Computed values

Mo₅Mn₃ [P4/mmm, no. 123] by DFT-PBEsol -> density of states within about 0.2 eV of the Fermi level 1.286 states/eV per atom, spin polarisation near the Fermi level 45.97 %, largest spin moment on one atom 1.159 μB
Ca₂RuN₂ [I4/mmm, no. 139] by DFT (LDA) (remark: doubtful) -> density of states within about 0.2 eV of the Fermi level 0.577 states/eV per atom
Ta₇Co [Pm3̄, no. 200] by vdW-DF-cx -> density of states within about 0.2 eV of the Fermi level 1.003 states/eV per atom
TiTaCo₂Si₂ [Amm2, no. 38] by rVV10 -> density of states within about 0.2 eV of the Fermi level 0.822 states/eV per atom
Ti₂CoAl₄ [Cm, no. 8] by DFT-r2SCAN -> density of states within about 0.2 eV of the Fermi level 0.662 states/eV per atom
AuCd-type NbPt, uniaxial [001] strain of +1.6% by LDA (VWN) -> density of states within about 0.2 eV of the Fermi level 0.875 states/eV per atom, mean Fermi velocity 3.951 10⁵ m/s
Mo₃Ru₂Cu₃ [R32, no. 155] by DFT-PBEsol -> density of states within about 0.2 eV of the Fermi level 0.682 states/eV per atom, shear modulus (Hill average) 79.89 GPa, Young's modulus (Hill average) 215.0 GPa, elastic constant C11 359.4 GPa, elastic constant C12 166.1 GPa, elastic constant C13 182.7 GPa
BaCuIn₃ [Pm3̄m, no. 221] by DFT-HSE06 -> density of states within about 0.2 eV of the Fermi level 0.582 states/eV per atom